Calculated properties

compound & symmetry & functional & remark & result \\
\hline
In$_{2}$AlF$_{9}$ & P321 & r2SCAN & signs depend on the cell's orientation & ions' part of the Pockels coefficient (r41) 0.27 pm/V; ions' part of the Pockels coefficient (r11) 0.08 pm/V \\
Cu$_{2}$InAlS$_{4}$ & I$\bar{4}$ & r2SCAN & signs depend on the cell's orientation & ions' part of the Pockels coefficient (r51) -0.08 pm/V; ions' part of the Pockels coefficient (r13) -0.15 pm/V; ions' part of the Pockels coefficient (r41) 1.22 pm/V; ions' part of the Pockels coefficient (r63) 1.16 pm/V \\